DFT results

X1-thulium monosilicate, 300 K / DFT (r2SCAN) / median group velocity v_g of the heat carriers in the direction of maximum thermal conductivity: 2.6 km s⁻¹ / median lifetime of heat-carrying phonons along the direction of highest thermal conductivity: 11 ps
C30H32N2 in P-1 / r2SCAN+rVV10 / band gap pressure coefficient: -132 meV/GPa / computed band gap volume deformation potential: 1.40 eV / computed direct band gap deformation potential ∂E_g,dir/∂ln V: 1.36 eV / B: 10.7 GPa
monoclinic PdBi₃ in C2/c, No. 15 / DFT (r2SCAN) / enthalpy of formation: -0.1 eV per atom
orthorhombic Sc₄As₃S in Cmmm, No. 65 / BEEF-vdW / V/N: 20 Å³/atom